Task: estimate the r²SCAN+U shifted to the HSE06 gap result for BaCo2(PO4)2·H2O in C2.
Answer: direct-transition absorption onset at α = 1 × 10⁴ cm⁻¹ 5.00 eV, computed absorption onset energy minus bandgap 0.01 eV, direct-transition absorption onset at α = 10 × 10⁴ cm⁻¹ 5.76 eV, coefficient of direct absorption for 589 nm light 0.00 per μm and photovoltaic efficiency limit of a 0.5 μm film from direct optical transitions 0.0 %